{"formula": "monoclinic GdBrCl2", "sg": "C2/m", "xc": "r²SCAN+rVV10", "net magnetic moment [μB/formula unit]": 0.00}
{"formula": "cubic CrLiNa2F6", "sg": "Fm-3m", "xc": "DFT-r2SCAN", "remark": "other calculations of this phase find no net moment", "total spin moment [μB/formula unit]": 3.0}